First-principles data

| compound | symmetry | theory | remark | result |
|---|---|---|---|---|
| LaRuSnH | Pnma, #62 | DFT-r2SCAN | - | conventional cell volume 293.9 Å³; number of atoms in the cell 16; volume per atom 18.37 Å³ |
| Gd2Au2In | P4/mbm, #127 | MACE-MPA-0 (machine-learned potential) | - | conventional cell volume 245.7 Å³; number of atoms in the cell 10; volume per atom 24.57 Å³ |
| Mg3Co5O8 | P3m1 | MACE-MPA-0 (machine-learned potential) | not the ground state | conventional cell volume (Z = 1) 197.1 Å³; volume per atom 12.32 Å³ |
| MgN6 | Fddd | DFT-PBEsol | doubtful: two programs disagree under PBEsol | conventional cell volume 1026 Å³; number of formula units Z 8 |
| VTa2Nb2 | C2/m, #12 | DFT-PBEsol | - | conventional cell volume 167.4 Å³; number of atoms in the cell 10; volume per atom 16.74 Å³ |
| NaTi7N8 | Fm-3m, #225 | DFT-r2SCAN | - | conventional cell volume (Z = 4) 615.0 Å³ |
| LMP | I-4, #82 | MACE-MPA-0 (machine-learned potential) | - | conventional cell volume 184.5 Å³; number of formula units Z 2 |
| BaCaB2O5 | C2 | DFT-PBEsol | - | conventional cell volume 239.9 Å³; number of atoms in the cell 18 |